Calculated properties

DFT (r2SCAN) gives the 119Sn Mössbauer spectrum of ScCo4Sn6 [I-42m] an average Mössbauer isomer shift (IS) referenced to CaSnO3 or SnO2 of 1.86 mm/s.
DFT (r2SCAN) predicts that Pd3Mg2P2 [C2/m] has a G-modulus of 36.7 GPa, an elastic modulus (E) of 99.7 GPa, a Poisson ratio of 0.36, a mass per unit volume of 6.45 g/cc, a bulk modulus under hydrostatic loading of 113 GPa and an A^U of 0.84.
DFT (r2SCAN) gives Cu3Mg [Pmmn] a G-modulus of 39 GPa and an elastic modulus (E) of 104 GPa.
DFT (PBEsol) predicts that Ta2NbSe12I [P-421c] has a volume of 26.2 Å³/atom.
DFT (r2SCAN) predicts that GaPt6Mn5 [Immm] has a plasma energy of 4.53 eV, a Fermi-surface rms average of vF of 6.43 ×10⁵ m/s, an electrical resistivity times electron MFP of 16.2 ×10⁻¹⁶ Ω m², a minimum unscreened plasma frequency of 2.97 eV, a maximum Drude plasma frequency of 6.31 eV and a resistivity–mean free path product along the best axis of 9.16 ×10⁻¹⁶ Ω m².
hybrid DFT (HSE06) predicts that interstitial C in amorphous Sc–O (40 at.% Sc and 60 at.% O) (remark: this method missed its lab check; a learned potential made the glass) has a standard deviation of the vertical -4 → -3 trap level above the valence band edge, taken over sites of 0.28 eV.
r²SCAN+rVV10 gives C6H12F6O8S4Sr [C2/c] a shortest H–C bond length of 1.09 Å, a shortest C–F bond length of 1.33 Å, a shortest O–S bond length of 1.45 Å and a shortest Sr–O bond length of 2.57 Å.
r²SCAN+rVV10 predicts that Pb3TlS4 [Pmmm] has a theoretical band gap of 0.00 eV.